crystal, space group, theory, result
LaZnAlGe₂, P3m1, DFT-r2SCAN, Fermi-level density of states 0.10 per eV per atom
ScGa4N5, I-4m2, MS0, directionally averaged hole effective mass (harmonic mean) 0.732 m_0